Formula; Symmetry; Theory; Average bond length from Se to its 4 closest atoms [Å]; Average bond length from Te to its 4 closest atoms [Å]
Cu2HgSnS2TeSe; No. 8; r2SCAN; 2.531; 2.665